When a Mg dopant on a Sc site in ScPSe3S [P-1, #2] is calculated with r2SCAN+rVV10 with HSE06 band edges (remark: further charges may be stable), the emission bandwidth at 300 K for electron capture by a center of charge 0 is 0.41 eV.
When Fe on Sr's site in Sr4BiI5 [C2/m] (site 4i at 0.5 0 0.76) is calculated with r2SCAN+rVV10 with HSE06 band edges, the PL FWHM (300 K, hole capture, initial charge -1) is 0.32 eV.
We ran r2SCAN+rVV10 with HSE06 band edges on a Li dopant on a Hg site in MgHgCd2S4 [I-42m, #121] (remark: further charges may be stable) and found that its emission bandwidth at 300 K for electron capture by a center of charge 0 is 0.48 eV.
When a native Si interstitial in Cu2SiS3 [Cmc21, #36] is calculated with DFT-HSE06, the emission bandwidth at 300 K for electron capture by a center of charge 0 is 0.37 eV.
We ran r2SCAN with HSE06 band edges on a native O interstitial in SrGeO3 [P-1, #2] and found that its emission bandwidth at 300 K for electron capture by a center of charge -1 is 0.78 eV.
When a Ca vacancy defect in B1 CaS is calculated with r2SCAN with HSE06 band edges, the emission bandwidth at 300 K for electron capture by a center of charge -1 is 0.42 eV.
When a Sn dopant on a Bi site in low-temperature monoclinic BiPO4 is calculated with r2SCAN with HSE06 band edges, the emission bandwidth at 300 K for electron capture by a center of charge 0 is 0.78 eV.
When an O antisite on the F site in SmOF [R-3m, #166] is calculated with r2SCAN with HSE06 band edges, the emission bandwidth at 300 K for electron capture by a center of charge 0 is 0.67 eV.
We ran r2SCAN with HSE06 band edges on a Mn dopant on a Ta site in M'-type LuTaO4 (remark: further charges may be stable) and found that its PL FWHM (300 K, hole capture, initial charge -2) is 0.69 eV.
When Sb on Sn's site in MgBeSn2P4 [I-4] (site 2b at 0 0 0.5) is calculated with r2SCAN with HSE06 band edges, the PL FWHM (300 K, hole capture, initial charge 0) is 0.27 eV.
When Si on Cu's site in Tb3CuSiSe7 [P63] is calculated with r2SCAN with HSE06 band edges (remark: further charges may be stable), the emission bandwidth at 300 K for electron capture by a center of charge +2 is 0.29 eV.
When a Mn dopant on a Te site in TeO2 [Fdd2, #43] is calculated with r2SCAN with HSE06 band edges, the PL FWHM (300 K, hole capture, initial charge -2) is 0.67 eV.
We ran DFT-HSE06 on Cr at an interstitial site in alpha-Si3N4 [P31c, #159] (remark: further charges may be stable) and found that its emission bandwidth at 300 K for electron capture by a center of charge +2 is 0.68 eV.
When O on F's site in RhSF [P3m1] is calculated with r2SCAN+rVV10 with HSE06 band edges, the emission bandwidth at 300 K for electron capture by a center of charge 0 is 0.29 eV.
We ran r2SCAN with HSE06 band edges on a F dopant on an O site in Ba3SrZn2W2O12 [R3m, #160] (site 9b at 0.17 0.83 0.58) (remark: further charges may be stable) and found that its PL FWHM (300 K, hole capture, initial charge 0) is 0.68 eV.
When a Te vacancy defect in Zn2TeSe [R3m, #160] is calculated with r2SCAN+rVV10 with HSE06 band edges, the PL FWHM (300 K, hole capture, initial charge -2) is 0.31 eV.